Calculated properties

Formula  Symmetry  Functional  Volume of the unit cell [Å³]  Number of formula units Z
In6N5As  Cm  DFT-r2SCAN  417.6  2